PBEsol+DMFT at 600 K run on Co2As2O5 [C2/c], double counting: following, bands: pbesol, kelvin: 600 finished: share of one kind of magnetic ion in the states at the poorer edge of the gap by DMFT = 27 %